r²SCAN with HSE06 band edges run on AlF3 [Cmcm], interstitial F, in the growth that favours it most finished: formation energy with Fermi level at valence band top (charge +1) = 1.33 eV, formation energy with Fermi level at valence band top (charge 0) = 1.88 eV, formation energy with Fermi level at valence band top (charge -1) = 7.66 eV
r²SCAN+rVV10 with HSE06 band edges run on α-SnSe, Br substituting for Se, under the most favorable growth conditions for the defect finished: formation energy with Fermi level at valence band top (charge +1) = -0.26 eV, formation energy with Fermi level at valence band top (charge 0) = 0.78 eV
r²SCAN with HSE06 band edges run on Ca2ZnO3 [Cmc21], Cl on O's site, site 8b at 0.15 0.18 0.51, in the growth that favours it most (remark: further charges may be stable) finished: formation energy with Fermi level at valence band top (charge -1) = 7.06 eV
r²SCAN with HSE06 band edges run on zinc tantalum oxide ZnTa2O6 [No. 60], Zn vacancy, under the most favorable growth conditions for the defect finished: formation energy with Fermi level at valence band top (charge +4) = 0.44 eV, formation energy with Fermi level at valence band top (charge +3) = 0.08 eV, formation energy with Fermi level at valence band top (charge +1) = 2.80 eV, formation energy with Fermi level at valence band top (charge 0) = 4.41 eV, formation energy with Fermi level at valence band top (charge -2) = 6.01 eV
r²SCAN with HSE06 band edges run on potassium platinum sulfide KPt2S3 [No. 166], Pt vacancy, 9e site at (0.5, 0, 0), most favorable growth conditions for the defect (remark: further charges may be stable) finished: formation energy with Fermi level at valence band top (charge +2) = 0.45 eV, formation energy with Fermi level at valence band top (charge 0) = 1.41 eV, formation energy with Fermi level at valence band top (charge -2) = 3.69 eV
r²SCAN with HSE06 band edges run on silver scandium indium oxide Ag2ScInO4 [No. 164], Sc vacancy, in equilibrium with the competing phases the host would decompose into (remark: further charges may be stable) finished: formation energy with Fermi level at valence band top (charge +1) = 5.80 eV, formation energy with Fermi level at valence band top (charge -1) = 6.26 eV, formation energy with Fermi level at valence band top (charge -2) = 6.69 eV, formation energy with Fermi level at valence band top (charge -3) = 8.02 eV
r²SCAN with HSE06 band edges run on perovskite YGaO3 [No. 62], native O interstitial, under the most favorable growth conditions for the defect finished: formation energy with Fermi level at valence band top (charge +2) = 1.92 eV, formation energy with Fermi level at valence band top (charge +1) = 2.38 eV, formation energy with Fermi level at valence band top (charge 0) = 3.56 eV, formation energy with Fermi level at valence band top (charge -1) = 7.28 eV, formation energy with Fermi level at valence band top (charge -2) = 10.55 eV
r²SCAN+rVV10 with HSE06 band edges run on BaAg2GeSe4 [I222], K on Ba's site, in the growth that favours it most (remark: Its formation energy is below zero at every Fermi level, so either the crystal takes up this defect in bulk, or a competing phase that would limit it isn't listed) finished: formation energy with Fermi level at valence band top (charge 0) = -0.44 eV, formation energy with Fermi level at valence band top (charge -1) = -0.40 eV
r²SCAN+rVV10 with HSE06 band edges run on strontium aluminum arsenide Sr3Al2As4 [No. 15], Al vacancy, under the most favorable growth conditions for the defect (remark: further charges may be stable) finished: formation energy with Fermi level at valence band top (charge -3) = 4.16 eV
r²SCAN+rVV10 with HSE06 band edges run on Hf2TeS6 [No. 12], Te vacancy, under the most favorable growth conditions for the defect finished: formation energy with Fermi level at valence band top (charge +2) = 0.67 eV, formation energy with Fermi level at valence band top (charge +1) = 2.05 eV, formation energy with Fermi level at valence band top (charge 0) = 1.99 eV, formation energy with Fermi level at valence band top (charge -1) = 3.22 eV, formation energy with Fermi level at valence band top (charge -2) = 3.58 eV, formation energy with Fermi level at valence band top (charge -3) = 5.11 eV
r²SCAN+rVV10 with HSE06 band edges run on lead selenide PbSe2 [No. 205], Se vacancy, under the most favorable growth conditions for the defect (remark: further charges may be stable; From another starting structure this defect rearranged the whole cell, so a lower form exists, its energies are upper limits, and its levels may be wrong) finished: formation energy with Fermi level at valence band top (charge 0) = 0.33 eV
r²SCAN+rVV10 with HSE06 band edges run on Pd(IO3)2 [No. 61], O vacancy, equilibrated with the material's decomposition phases, lattice site 8c (0.18, -0.01, 0.45) finished: formation energy with Fermi level at valence band top (charge 0) = 0.92 eV, formation energy with Fermi level at valence band top (charge -1) = 2.96 eV
r²SCAN+rVV10 with HSE06 band edges run on thallium vanadium selenide Tl3VSe4 [No. 217], antisite Tl on the Se sublattice, under the most favorable growth conditions for the defect finished: formation energy with Fermi level at valence band top (charge +3) = -0.65 eV, formation energy with Fermi level at valence band top (charge +2) = -0.75 eV, formation energy with Fermi level at valence band top (charge +1) = 0.33 eV, formation energy with Fermi level at valence band top (charge 0) = 2.38 eV
r²SCAN with HSE06 band edges run on DyOF [R-3m], C on O's site, in the growth that favours it most (remark: further charges may be stable) finished: formation energy with Fermi level at valence band top (charge +4) = -7.70 eV, formation energy with Fermi level at valence band top (charge +3) = -4.87 eV, formation energy with Fermi level at valence band top (charge +2) = -2.42 eV, formation energy with Fermi level at valence band top (charge 0) = 4.02 eV, formation energy with Fermi level at valence band top (charge -1) = 7.54 eV
r²SCAN+rVV10 with HSE06 band edges run on ordered ZnTe0.75Se0.25 [No. 215], Zn vacancy, under the most favorable growth conditions for the defect finished: formation energy with Fermi level at valence band top (charge +3) = 2.47 eV, formation energy with Fermi level at valence band top (charge +2) = 2.08 eV, formation energy with Fermi level at valence band top (charge +1) = 2.07 eV, formation energy with Fermi level at valence band top (charge -1) = 2.07 eV, formation energy with Fermi level at valence band top (charge -2) = 2.73 eV
r²SCAN+rVV10 with HSE06 band edges run on Ag2CdSnS4 [I-42m], In on Cd's site, in the growth that favours it most finished: formation energy with Fermi level at valence band top (charge +1) = -0.34 eV, formation energy with Fermi level at valence band top (charge 0) = 0.95 eV
r²SCAN+rVV10 with HSE06 band edges run on B1 SrSe, Se vacancy, under the most favorable growth conditions for the defect (remark: further charges may be stable) finished: formation energy with Fermi level at valence band top (charge +2) = -3.30 eV, formation energy with Fermi level at valence band top (charge +1) = -2.06 eV, formation energy with Fermi level at valence band top (charge 0) = 0.45 eV
r²SCAN with HSE06 band edges run on cotunnite HfO2 [No. 62], H interstitial, under the most favorable growth conditions for the defect finished: formation energy with Fermi level at valence band top (charge +1) = -1.04 eV, formation energy with Fermi level at valence band top (charge 0) = 3.50 eV, formation energy with Fermi level at valence band top (charge -1) = 6.67 eV
r²SCAN+rVV10 with HSE06 band edges run on C17H10AgF5N4O2 [P-1], S on F's site, site 2i at 0.39 0.67 0.2, in equilibrium with the phases into which the crystal would decompose finished: formation energy with Fermi level at valence band top (charge +1) = 1.38 eV, formation energy with Fermi level at valence band top (charge 0) = 1.63 eV, formation energy with Fermi level at valence band top (charge -1) = 3.39 eV
r²SCAN+rVV10 with HSE06 band edges run on lead tin telluride PbSnTe2 [No. 166], Pb vacancy, under the most favorable growth conditions for the defect finished: formation energy with Fermi level at valence band top (charge 0) = 0.27 eV, formation energy with Fermi level at valence band top (charge -1) = 0.27 eV, formation energy with Fermi level at valence band top (charge -2) = 0.27 eV
r²SCAN with HSE06 band edges run on AuInS [P21/c], F on S's site, in the growth that favours it most finished: formation energy with Fermi level at valence band top (charge +1) = 0.11 eV, formation energy with Fermi level at valence band top (charge 0) = 1.48 eV, formation energy with Fermi level at valence band top (charge -1) = 2.89 eV
r²SCAN+rVV10 with HSE06 band edges run on rock-salt BaTe [No. 225], Sb substituting for Te, under the most favorable growth conditions for the defect finished: formation energy with Fermi level at valence band top (charge +3) = 0.80 eV, formation energy with Fermi level at valence band top (charge +2) = 0.86 eV, formation energy with Fermi level at valence band top (charge +1) = 0.58 eV, formation energy with Fermi level at valence band top (charge 0) = 0.95 eV, formation energy with Fermi level at valence band top (charge -1) = 1.98 eV
r²SCAN with HSE06 band edges run on calcium silver bismuth sulfide Ca2AgBiS4 [No. 42], H interstitial, under the most favorable growth conditions for the defect finished: formation energy with Fermi level at valence band top (charge +1) = 0.44 eV, formation energy with Fermi level at valence band top (charge 0) = 1.75 eV, formation energy with Fermi level at valence band top (charge -1) = 3.08 eV
r²SCAN with HSE06 band edges run on SrIn2O4 [Pnma], F on O's site, site 4c at 0.48 0.25 0.28, in the growth that favours it most (remark: further charges may be stable) finished: formation energy with Fermi level at valence band top (charge +1) = -2.16 eV, formation energy with Fermi level at valence band top (charge 0) = 1.28 eV
r²SCAN+rVV10 with HSE06 band edges run on aluminum telluride Al2Te5 [No. 12], Al vacancy, under the most favorable growth conditions for the defect (remark: further charges may be stable) finished: formation energy with Fermi level at valence band top (charge +3) = 0.96 eV, formation energy with Fermi level at valence band top (charge +2) = 0.88 eV, formation energy with Fermi level at valence band top (charge +1) = 0.54 eV, formation energy with Fermi level at valence band top (charge -1) = 1.61 eV, formation energy with Fermi level at valence band top (charge -2) = 2.12 eV, formation energy with Fermi level at valence band top (charge -3) = 3.12 eV
r²SCAN+rVV10 with HSE06 band edges run on BiSbTe3 [P2/m], Pr on Bi's site, in the growth that favours it most finished: formation energy with Fermi level at valence band top (charge 0) = 0.60 eV
r²SCAN+rVV10 with HSE06 band edges run on Al2SiTe [I-42d], Te vacancy, in the growth that favours it most finished: formation energy with Fermi level at valence band top (charge +2) = 1.90 eV, formation energy with Fermi level at valence band top (charge +1) = 2.49 eV, formation energy with Fermi level at valence band top (charge 0) = 3.09 eV
r²SCAN+rVV10 with HSE06 band edges run on CaBr2·6H2O [No. 150], O vacancy, 3f (0.8, 0, 0.5), growth limit minimizing the defect's ΔH_f (remark: further charges may be stable) finished: formation energy with Fermi level at valence band top (charge 0) = 1.76 eV
r²SCAN with HSE06 band edges run on potassium hafnium hydride K2HfH6 [No. 189], Hf vacancy, in equilibrium with the competing phases the host would decompose into finished: formation energy with Fermi level at valence band top (charge +4) = 0.08 eV, formation energy with Fermi level at valence band top (charge +3) = 0.44 eV, formation energy with Fermi level at valence band top (charge +2) = 0.17 eV, formation energy with Fermi level at valence band top (charge +1) = 2.81 eV, formation energy with Fermi level at valence band top (charge 0) = 4.61 eV, formation energy with Fermi level at valence band top (charge -2) = 12.28 eV
r²SCAN with HSE06 band edges run on Sr2PO3N [Pnma], N vacancy, in the growth that favours it most finished: formation energy with Fermi level at valence band top (charge +2) = -1.95 eV, formation energy with Fermi level at valence band top (charge +1) = -1.53 eV, formation energy with Fermi level at valence band top (charge 0) = 2.57 eV, formation energy with Fermi level at valence band top (charge -1) = 7.26 eV
r²SCAN with HSE06 band edges run on antiperovskite Ca3BiN, Ca vacancy, under the most favorable growth conditions for the defect finished: formation energy with Fermi level at valence band top (charge 0) = 2.33 eV, formation energy with Fermi level at valence band top (charge -1) = 2.33 eV, formation energy with Fermi level at valence band top (charge -2) = 2.36 eV
r²SCAN with HSE06 band edges run on CaZrGeO5 [No. 2], H interstitial, under the most favorable growth conditions for the defect finished: formation energy with Fermi level at valence band top (charge +1) = -2.72 eV, formation energy with Fermi level at valence band top (charge -1) = 5.92 eV